Calculated properties

With DFT (r2SCAN), we obtain for Y2Mo2Ge2C (space group C2/m) a Drude plasma energy ħΩ_p of 2.68 eV, an RMS Fermi velocity of 4.53 ×10⁵ m/s, a figure of merit ρ0λ of 33.3 ×10⁻¹⁶ Ω m², a minimum plasma frequency of 2.34 eV, a largest intraband plasma frequency of 3.01 eV and a best-axis ρλ of 26.7 ×10⁻¹⁶ Ω m².